First-principles data

We ran r²SCAN on Fe_{Ga} (site 3 of 3) in Al4Ga3N7 (Cm, monoclinic) (1 in 6) and found that its a is 13.64 Å, its cell parameter along the b axis is 3.131 Å, its lattice constant c is 7.667 Å, its mean dopant–neighbour distance over the 4 closest atoms is 1.962 Å and its relative change in mean atomic volume is 0.214 %.
When Bi2CdMgRb2 (P-4m2, tetragonal) is calculated with r²SCAN+rVV10, the me* in the ab plane is 0.059 m_e and the effective electron mass in the c direction is 0.17 m_e.